Computed values

When Y2AgAu3Zn4 (P-4m2) is calculated with DFT (r2SCAN), the volume of the unit cell (Z = 1) is 192.3 Å³ and the volume per atom is 19.23 Å³.

When Hf5MoC4 (P-3m1) is calculated with PET-OMat-S (machine-learned potential), the unit cell volume is 147.8 Å³ and the number of atoms in the cell is 10.

We ran PET-OMat-S (machine-learned potential) on tetragonal Ag3 Pt4 (I4/mmm, #139) and found that its conventional cell volume is 229.2 Å³ and its number of atoms in the cell is 14.

When monoclinic Li3 Nb1 Ni4 O8 (C2/m, #12) is calculated with r²SCAN+U, the volume of the conventional unit cell (Z = 2) is 296.6 Å³.

We ran DFT-PBEsol on tetragonal SrTiO3 (I4/mcm, #140) and found that its unit cell volume (Z = 4) is 236.1 Å³.

We ran r²SCAN+rVV10 on tetragonal Al5 Nd3 Ni2 (P4/mbm, #127) and found that its volume of the conventional unit cell (20 atoms) is 397.8 Å³.

When triclinic Br1 I1 Nb1 Te2 (P-1, #2) is calculated with HSE06+D3(BJ), the unit cell volume is 283.8 Å³, the number of formula units Z is 2 and the volume per atom is 28.38 Å³.

When Cd5SSe4 (I-4m2) is calculated with WC, the unit cell volume is 559.1 Å³ and the number of atoms in the cell is 20.